{"formula": "cadmium manganese telluride CdMnTe2", "sg": "P4/mmm", "xc": "WC", "remark": "not the ground state", "total magnetic moment per formula unit [μB]": 4.77}
{"formula": "rock-salt NpN", "xc": "PBEsol+SOC", "remark": "another spin order may be lower", "magnetic moment [μB per formula unit]": 2.21}
{"formula": "La4Te2I3", "sg": "P-3m1", "xc": "r2SCAN+rVV10", "net magnetisation [μB per formula unit]": 0.00}
{"formula": "intermetallic MnFePd3Ni3", "sg": "P-4m2", "xc": "LDA", "remark": "another spin order may be lower", "net moment per formula unit [μB]": 9.37}
{"formula": "Ag20Ge10OS20", "sg": "P-1", "xc": "HSE", "magnetic moment per formula unit [μB]": 0.00}
{"formula": "Sr2VO(AsO4)2", "sg": "Cc", "xc": "r2SCAN+U", "magnetic moment per formula unit [μB]": 1.00}
{"formula": "K3RuNb2O6(BO3)2", "sg": "Ima2", "xc": "r²SCAN", "net magnetisation [μB per formula unit]": 0.00}
{"formula": "intermetallic DyPd2Pb", "sg": "Fm-3m", "xc": "HSE", "remark": "other calculations of this phase find no net moment", "net moment per formula unit [μB]": 5.11}
{"formula": "ZrPtCd", "sg": "P63/mmc", "xc": "r²SCAN", "magnetic moment per formula unit [μB]": 0.00}
{"formula": "FeCoPd6", "sg": "P4/mmm", "xc": "HSE03", "total magnetic moment per formula unit [μB]": 7.87}
{"formula": "CdRhF6", "sg": "P-31c", "xc": "HSE", "remark": "another spin order may be lower", "magnetic moment [μB per formula unit]": 1.00}
{"formula": "Ca3AgCdAs2Te2", "sg": "R3m", "xc": "r²SCAN", "total spin moment [μB per formula unit]": 0.00}